Rb3YU2Te6 (C2/m); r2SCAN+rVV10; EFG tensor eigenvalue V_zz for Y: 0.059 ×10²¹ V/m²; EFG asymmetry parameter η at the Y site: 0.53